Calculated properties

Q: What does N12 give for Ta5W4Ni in P4/mmm, no. 123?
A: The cell volume (10 atoms) is 161.2 Å³.

Q: What does optB88-vdW give for BaSrPt2As2 in P-3m1, no. 164?
A: The unit cell volume is 151.0 Å³, the number of atoms in the cell is 6 and the volume per atom is 25.16 Å³.

Task: estimate the DFT-HSE06 result for La4Cu2LiZnSi4 in Imm2, no. 44.
Answer: conventional cell volume (Z = 2) 530.9 Å³

Task: estimate the r2SCAN+D3 result for MgAl2O4 spinel.
Answer: conventional cell volume 523.6 Å³, number of atoms in the cell 56 and volume per atom 9.350 Å³

Q: What does r2SCAN+D4 give for NaYTe4O10 in P42/nbc?
A: The volume of the conventional unit cell is 1068 Å³ and the number of atoms in the cell is 64.

Task: estimate the DFT-r2SCAN result for Mg2SnS3 in Immm, no. 71.
Answer: unit cell volume (12 atoms) 243.1 Å³

Task: estimate the SevenNet-l3i5 (machine-learned potential) result for BaSrLiReO6 in F-43m.
Answer: volume of the conventional unit cell (40 atoms) 532.3 Å³

Task: estimate the DFT-r2SCAN result for Mg2ZrO3 in P31m, no. 157.
Answer: conventional cell volume (Z = 12) 766.1 Å³

Task: estimate the DFT-PBEsol result for IrSi2 in Fm-3m, no. 225.
Answer: conventional cell volume 182.6 Å³ and number of atoms in the cell 12

Q: What does MACE-MPA-0+D3(BJ) (machine-learned potential) give for Na4CuPdF8 in P-1?
A: The volume of the unit cell is 181.4 Å³, the number of atoms in the cell is 14 and the volume per atom is 12.95 Å³.

Q: What does MACE-MPA-0+D3(BJ) (machine-learned potential) give for Mg2SnSiN4 in I-4, no. 82?
A: The volume of the conventional unit cell is 196.8 Å³, the number of formula units Z is 2 and the volume per atom is 12.30 Å³.

Task: estimate the DFT-PBE result for SnO in P63/m, no. 176.
Answer: unit-cell volume (12 atoms) 259.4 Å³ and volume per atom 21.62 Å³

Q: What does DFT-r2SCAN give for ScCoIn in Cmcm?
A: The volume of the conventional unit cell is 215.3 Å³, the number of formula units Z is 4 and the volume per atom is 17.94 Å³.

Q: What does PET-OMat-S (machine-learned potential) give for SrAs2O6 in P-31m, no. 162?
A: The conventional cell volume is 116.9 Å³, the number of formula units Z is 1 and the volume per atom is 12.98 Å³.

Task: estimate the PET-OMat-S (machine-learned potential) result for FeAg8 in I4/mmm.
Answer: volume of the unit cell (18 atoms) 311.6 Å³

Task: estimate the DFT-r2SCAN result for orthorhombic BaBr2 in Pnma, no. 62.
Answer: unit-cell volume (12 atoms) 414.8 Å³

Task: estimate the r2SCAN+U+rVV10 result for LuCu2O4 in I41/a, no. 88.
Answer: conventional cell volume 292.0 Å³ and number of atoms in the cell 28

Q: What does DFT-PBEsol give for PbNbF6 in Fm-3m, no. 225?
A: The unit cell volume is 692.4 Å³, the number of formula units Z is 4 and the volume per atom is 21.64 Å³.

Q: What does DFT-r2SCAN give for Rb3WO4F in Imma, no. 74?
A: The volume of the unit cell is 815.0 Å³, the number of formula units Z is 4 and the volume per atom is 22.64 Å³.

Task: estimate the DFT-r2SCAN result for SrNi2Si2 in I4/mmm.
Answer: unit cell volume (10 atoms) 167.4 Å³

Task: estimate the DFT-PBE result for In3AlAs4 in Pmm2.
Answer: unit-cell volume (8 atoms) 223.6 Å³

Task: estimate the DFT-r2SCAN result for YBiMoO6 in P-31c, no. 163.
Answer: cell volume V 251.8 Å³, number of atoms in the cell 18 and volume per atom 13.99 Å³

Task: estimate the r2SCANh result for Si15C16P in Pm, no. 6.
Answer: volume of the conventional unit cell 327.0 Å³ and number of atoms in the cell 32

Task: estimate the DFT-PBE result for Ce3CuGa2Al3 in P-62m, no. 189.
Answer: cell volume (9 atoms) 191.1 Å³

Task: estimate the DFT-r2SCAN result for TiSi2O6 in C2, no. 5.
Answer: volume of the conventional unit cell 257.5 Å³ and number of formula units Z 2

Task: estimate the DFT-r2SCAN result for Hf2MoCu in Fm-3m.
Answer: conventional cell volume (Z = 4) 278.6 Å³

Task: estimate the r2SCAN+SOC result for Hf2V3Rh in R-3m, no. 166.
Answer: unit cell volume (hexagonal axes, Z = 3) 289.6 Å³

Q: What does DFT-HSE06 give for YCrO3 in R-3c, no. 167 (remark: not the ground state)?
A: The cell volume V (hexagonal axes, 30 atoms) is 326.4 Å³.

Q: What does r2SCAN+rVV10 give for RbTiTe2 in R3m?
A: The volume of the conventional unit cell (hexagonal axes, 12 atoms) is 364.6 Å³.

Q: What does r2SCAN+U give for SrCaMn2O6 in Pmc21, no. 26?
A: The unit-cell volume is 213.2 Å³, the number of formula units Z is 2 and the volume per atom is 10.66 Å³.

Q: What does MACE-MPA-0 (machine-learned potential) give for RbNaH2O2 in Pm, no. 6?
A: The unit-cell volume is 105.1 Å³ and the number of formula units Z is 1.

Task: estimate the rev-vdW-DF2 result for ZrPt4S7Se3 in P3m1, no. 156.
Answer: unit cell volume 294.4 Å³ and number of formula units Z 1